| Crystal | Space group | Case | Theory | Result |
|---|---|---|---|---|
| NbNi<sub>2</sub>Si<sub>2</sub> | I4/mmm, #139 | - | PBEsol | lowest optical phonon at the zone centre (negative if imaginary) 161.6 cm⁻¹; resistivity from phonons at 300 K (in the basal plane) 34.10 μΩ cm; resistivity from phonons at 300 K (along c) 20.63 μΩ cm; electron-phonon coupling constant λ 0.299; electrons' mean free path at 300 K 5.412 nm |
| Ag<sub>2</sub>ScInO<sub>4</sub> | P-3m1, #164 | - | r²SCAN | electron Frohlich coupling 0.877; electron polaron binding 58 meV; electron polaron mass 0.47 m_e; hole Frohlich coupling 1.63; hole polaron binding 108 meV; mean longitudinal polar phonon 65 meV |
| palladium monosilicide | P4/nmm, #129 | - | MS2 | density of states within about 0.2 eV of the Fermi level 0.244 states/eV per atom; mean Fermi velocity 7.117 10⁵ m/s |
| PdPtB | Fdd2, #43 | - | r²SCAN | interband ε2 (0.5 eV) 71; interband ε2 (0.75 eV) 42; interband ε2 (1 eV) 31; interband ε2 (1.25 eV) 23; interband ε2 (1.5 eV) 23; interband ε2 (2 eV) 17 |
| calcium indium oxide | Fd-3m, #227 | - | MS0 | mean electron mass 0.31 electron masses |
| C<sub>6</sub>H<sub>6</sub>N<sub>2</sub>O<sub>2</sub> | Pna2<sub>1</sub>, #33 | at 4 gigapascals | PBEsol+D3 | mean electron mass 2.17 electron masses |
| CrPd3Pt12 | P4/mmm | - | r²SCAN | energy of formation -0.11 eV per atom |
| film of Mo<sub>3</sub>Ge(100) on monoclinic BiVO<sub>4</sub>(010) | - | - | r2SCAN+rVV10 | shortest distance across 2.07 Å; interface dipole -1.15 eV |